TlBi3V2O10 (P1) | r2SCAN meta-GGA | bismuth 6p occupation number per atom 1.3 | mean energy of the filled bismuth 6p states measured from the valence band edge -3.88 eV | vanadium 3d occupation number per atom 3.0 | mean energy of the filled vanadium 3d states measured from the valence band edge -3.59 eV | oxygen 2p occupation number per atom 4.9 | mean energy of the filled oxygen 2p states measured from the valence band edge -2.70 eV
orthorhombic Sc$_{4}$AsSb$_{3}$ (Cmmm, No. 65), Sn$_{Sb}$ (site 2 of 2), site fraction 1/12 | SG4 (remark: doubtful: it includes the strain energy of another functional's geometry) | energy of substitution 1.03 eV
PtSn deposited on a-SiO$_{2}$ | r2SCAN meta-GGA (remark: a learned potential made the glass) | EWF 4.470 eV | vacuum WF of the gate electrode with the dielectric removed 4.380 eV | unrelaxed work of separation 0.101 J/m^2
Ge(111) with a Ca overlayer | r2SCAN with HSE06 band edges | E$_{c}$ − E$_{F}$ at the interface 0.632 eV | E$_{F}$ − E$_{v}$ at the interface 0.0207 eV
rhombohedral YLa$_{3}$K$_{4}$S$_{8}$ (R$\bar{3}$m, No. 166) | r2SCAN+rVV10 | sulfur 3p occupation number per atom 4.9 | mean energy of the filled sulfur 3p states measured from the valence band edge -1.05 eV
Tl4SIF (P21/m) | r2SCAN+rVV10 | magnitude of the I quadrupole coupling constant 65.1 MHz | highest NQR transition frequency for I 17.3 MHz | EFG V$_{zz}$ (F) 1.49 ×10²¹ V/m² | (V$_{xx}$ − V$_{yy}$)/V$_{zz}$ at the F site 0.78
IrSn2 (Fm-3m) | HSE12 | mean density of states in a window of roughly ±0.4 eV centred on E$_{F}$ 0.336 states/eV per atom
monoclinic Cd$_{5}$HgCl$_{12}$ (C2/m, No. 12) | r2SCAN+rVV10 | E$_{hull}$ 6 meV per atom | cohesive energy of the solid 2.61 eV atom⁻¹ | D$_{calc}$ 4.42 g/cc | SOC-corrected formation energy -1.322 eV atom⁻¹